Computed values

| crystal | space group | case | functional | remark | result |
|---|---|---|---|---|---|
| 3R-tungsten disulfide | - | substitutional terbium impurity at the tungsten site, in the growth that favours it most | r²SCAN+rVV10 with HSE06 band edges | further charges may be stable | formation energy with Fermi level at valence band top (charge -1) 4.27 eV |
| Sc4Ru3Rh | I4/mmm | - | r2SCAN | - | plasma frequency 6.45 eV; rms Fermi velocity 6.98 ×10⁵ m/s; resistivity times mean free path 8.60 ×10⁻¹⁶ Ω m²; lowest plasma frequency 6.21 eV; highest plasma frequency 6.57 eV; resistivity times mean free path along best axis 8.32 ×10⁻¹⁶ Ω m² |